According to r2SCAN meta-GGA, PbFCl-type ZrOS has a lowest ω_opt(Γ) (< 0 if imaginary) of 167.3 cm^-1, a directionally averaged linear coefficient of thermal expansion (CTE) at 300 K of 7.984 ppm/°C, a linear thermal expansion coefficient perpendicular to the c axis at 300 K of 8.276 ppm/°C, a linear thermal expansivity along c at 300 K of 7.401 ppm/°C, a Grüneisen parameter at 300 K of 1.758 and a heat capacity C_p at 300 K of 61.71 J/(mol K).